Calculated properties

When MgRhY4 (F-43m, #216) is calculated with r²SCAN, the magnetic moment per formula unit is 0.58 μB.

We ran r²SCAN on Mo3As2 (P4/m) and found that its total magnetic moment per formula unit is 0.00 Bohr magnetons.